Simulation summary

DFT-r2SCAN gives BaMg2FeH8 (space group P-3m1) (remark: without LO-TO splitting) a highest zone-center phonon frequency of 1867 cm⁻¹.
DFT-HSE06 gives ZnPt2Ge2 (space group P-3m1, trigonal) (remark: without LO-TO splitting) a highest zone-center phonon frequency of 245 cm⁻¹.
PET-OMat-S (machine-learned potential) predicts that Mn3Ti2Y (space group P4/mmm, tetragonal) (remark: without LO-TO splitting) has a highest zone-center phonon frequency of 232 cm⁻¹.
SevenNet-l3i5 (machine-learned potential) gives ordered In2Sb0.5As2.5 (space group Imm2, orthorhombic) (on the lattice of In4GaAs5) (remark: without LO-TO splitting) a highest zone-center phonon frequency of 224 cm⁻¹.